DFT results

## Li₂CuAs (P6₃/mmc, #194)
DFT-r2SCAN results
elastic constant (C11): 157 GPa
elastic constant (C12): 46.8 GPa
elastic constant (C13): 11.8 GPa
elastic constant (C33): 87.9 GPa
elastic constant (C44): 27.8 GPa

## AgAsSe₃F₆ (C2/m, #12)
r2SCAN with spin–orbit coupling results
undoped Seebeck coefficient (900 K): -226 μV/K